1. AgI3 [R-3m]: DFT-PBEsol formation energy -0.31 eV/atom